Task: estimate the hybrid DFT (HSE06) result for orthorhombic Ba2InSbSe5 [Cmc2_1, #36].
Answer: theoretical least direct gap 2.03 eV

Task: estimate the hybrid DFT (HSE06) result for monoclinic Rb2NaPuO4 [P2/m, #10].
Answer: theoretical least direct gap 3.08 eV